Computed values

orthorhombic TiSb2P2 [Amm2]; DFT-r2SCAN; cell volume V: 215.7 Å³; number of atoms in the cell: 10
monoclinic Ga3InAs4 [Cm]; MACE-MPA-0 (machine-learned potential); unit cell volume: 404.8 Å³; number of atoms in the cell: 16; volume per atom: 25.30 Å³
trigonal Sn3S2Te [P-3m1]; DFT-r2SCAN; conventional cell volume: 161.4 Å³; number of formula units Z: 1
Zn3Ge [P63/mmc]; PET-OMat-S (machine-learned potential); unit cell volume: 132.8 Å³; number of formula units Z: 2
tetragonal Sr2ZnMoO6; DFT-PBEsol; volume of the unit cell (Z = 2): 244.9 Å³
tetragonal K2AsBr5 [I4mm]; HSEsol; unit cell volume: 540.2 Å³; number of formula units Z: 2
Ca3IrSi3 [Cmcm]; DFT-r2SCAN; volume of the conventional unit cell: 583.0 Å³; number of atoms in the cell: 28
tetragonal RbAgSnBi2 [I4mm]; r2SCAN+rVV10; unit cell volume: 316.2 Å³; number of atoms in the cell: 10; volume per atom: 31.62 Å³
trigonal Ag2ScSbO5 [P3]; r2SCAN+rVV10; volume of the unit cell: 718.7 Å³; number of atoms in the cell: 54; volume per atom: 13.31 Å³
10H-ZnS [P6_3mc]; DFT-r2SCAN; conventional cell volume (Z = 10): 391.4 Å³; volume per atom: 19.57 Å³
hcp Cu [P6_3/mmc]; DFT-r2SCAN; cell volume V: 22.98 Å³; number of atoms in the cell: 2
tetragonal MgCoSi [P4/nmm]; DFT-r2SCAN; conventional cell volume (6 atoms): 86.70 Å³; volume per atom: 14.45 Å³